Within r²SCAN+D3(BJ)-ATM, Cs2CdSnTeSe3 (space group P21) (remark: doubtful: it includes the strain energy of another functional's geometry) is found to have a relative energy E_rel (reference: Cm ordering) of -2.413 meV/atom.